Simulation summary

* rhombohedral BiIn3O6 in R3: r2SCAN meta-GGA total magnetic moment 0.00 μB/formula unit
* tetragonal LaMn4Ga8 in I4/mmm: DFT (PBEsol) (remark: other calculations of this phase find no net moment) total magnetic moment 8.83 μB/formula unit
* hexagonal Ca2CuZn2P3 in P63/mmc: HSE06 hybrid DFT total magnetic moment 0.00 μB/formula unit
* triclinic Ca3GeSi2O9 in P-1: HSE06 hybrid DFT total magnetic moment 0.00 μB/formula unit